Calculated properties

[HSE] triclinic CuAsBrCl6 (P1): theoretical minimum direct band gap = 2.32 eV